{"formula": "Se₃Sn₂", "sg": "R-3c", "xc": "r2SCAN meta-GGA", "conventional cell volume (hexagonal axes, 30 atoms) [Å³]": 834.8}